DFT results

r2SCAN predicts that Rh5Ge3 (Pbam) has a modulus of rigidity of 61.0 GPa, a Young modulus of 165 GPa, a ν of 0.35, a mass per unit volume of 10.7 g/cm³, a modulus of hydrostatic compression of 172 GPa and an elastic anisotropy (universal index) of 0.79. Experiment gives it a density of 11.6 g/cm³ (orthorhombic, pycnometric).
r2SCAN+rVV10 gives La2Te5 (Cmcm) a modulus of rigidity of 26 GPa and a Young modulus of 65 GPa.
r2SCAN+rVV10 gives Sr4SiAs4 (P-43n) a modulus of rigidity of 31.0 GPa, a Young modulus of 76.8 GPa, a ν of 0.24, a mass per unit volume of 4.39 g/cm³, a modulus of hydrostatic compression of 48.9 GPa and an elastic anisotropy (universal index) of 0.15.
r2SCAN+rVV10 predicts that WMoTeSe3 (P-6m2) has a modulus of rigidity of 35.0 GPa, a Young modulus of 84.7 GPa, a ν of 0.21, a mass per unit volume of 8.17 g/cm³, a modulus of hydrostatic compression of 37.6 GPa and an elastic anisotropy (universal index) of 3.7.
r2SCAN gives Y2Ni4ZnSi3 (P-4m2) a modulus of rigidity of 58.8 GPa, a Young modulus of 155 GPa, a ν of 0.32, a mass per unit volume of 6.25 g/cm³, a modulus of hydrostatic compression of 142 GPa and an elastic anisotropy (universal index) of 0.82.
r2SCAN predicts that ErCoGa5 (P4/mmm) has a modulus of rigidity of 62.5 GPa, a Young modulus of 155 GPa, a ν of 0.24, a mass per unit volume of 8.19 g/cm³, a modulus of hydrostatic compression of 99.2 GPa and an elastic anisotropy (universal index) of 0.08.
r2SCAN gives LiBeAs (P4/nmm) a modulus of rigidity of 37.6 GPa, a Young modulus of 92.5 GPa, a ν of 0.23, a mass per unit volume of 3.49 g/cm³, a modulus of hydrostatic compression of 56.1 GPa and an elastic anisotropy (universal index) of 1.8. In experiments on it, the density is 3.41 g/cm³ (ZrSiS type, single crystal).
r2SCAN gives MgInSn2 (P4/mmm) a modulus of rigidity of 8.7 GPa, a Young modulus of 24.6 GPa, a ν of 0.41, a mass per unit volume of 6.16 g/cm³, a modulus of hydrostatic compression of 45.6 GPa and an elastic anisotropy (universal index) of 1.1.
r2SCAN gives MgNiRuGe (F-43m) a modulus of rigidity of 63.6 GPa, a Young modulus of 170 GPa, a ν of 0.33, a mass per unit volume of 8.11 g/cm³, a modulus of hydrostatic compression of 171 GPa and an elastic anisotropy (universal index) of 0.60.
r2SCAN predicts that Mg8Cu2Au (C2/m) has a modulus of rigidity of 26.5 GPa, a Young modulus of 68.5 GPa, a ν of 0.29, a mass per unit volume of 4.15 g/cm³, a modulus of hydrostatic compression of 53.1 GPa and an elastic anisotropy (universal index) of 0.91.
r2SCAN+rVV10 predicts that HgBiAs (P3m1) has a modulus of rigidity of 14.0 GPa, a Young modulus of 36.4 GPa, a ν of 0.30, a mass per unit volume of 9.79 g/cm³, a modulus of hydrostatic compression of 28.3 GPa and an elastic anisotropy (universal index) of 4.0.
r2SCAN+rVV10 predicts that C2H4K2N2O5 (P2_1/c) has a modulus of rigidity of 9.2 GPa, a Young modulus of 24.5 GPa, a ν of 0.34, a mass per unit volume of 2.08 g/cm³, a modulus of hydrostatic compression of 24.1 GPa and an elastic anisotropy (universal index) of 1.8.
r2SCAN predicts that Zr2Ag3In3 (Pmmm) has a modulus of rigidity of 31.7 GPa, a Young modulus of 85.9 GPa, a ν of 0.35, a mass per unit volume of 8.65 g/cm³, a modulus of hydrostatic compression of 96.8 GPa and an elastic anisotropy (universal index) of 3.6.
r2SCAN+rVV10 predicts that LiPF6·3H2O (P6_3mc) has a modulus of rigidity of 12 GPa and a Young modulus of 32 GPa.
r2SCAN+rVV10 gives RbLaIn4I8 (I-4) a modulus of rigidity of 6 GPa.
r2SCAN predicts that Hf5NbC6 (C2/m) has a modulus of rigidity of 205 GPa, a Young modulus of 487 GPa, a ν of 0.19, a mass per unit volume of 11.9 g/cm³, a modulus of hydrostatic compression of 258 GPa and an elastic anisotropy (universal index) of 0.01.